Computed values

cubic Ca3Be3Te2O12 [#230]
functional: r2SCAN
electron density-of-states effective mass: 0.72 m_0
density of states effective mass of holes m_dh: 5.71 m_0
minimum CB to CB+1 separation ΔE_min around the CBM: 0.33 eV
minimum directional electron effective mass: 0.77 m_0
heaviest principal electron mass: 0.77 m_0
energy separation between the CBM and the opposite-spin conduction band edge: 0.00 eV

ZnBe2S3 [P61]
functional: r2SCAN
electron density-of-states effective mass: 2.73 m_0
density of states effective mass of holes m_dh: 2.21 m_0
minimum CB to CB+1 separation ΔE_min around the CBM: 0.00 eV
minimum directional electron effective mass: 0.55 m_0
heaviest principal electron mass: 1.06 m_0
energy separation between the CBM and the opposite-spin conduction band edge: 0.00 eV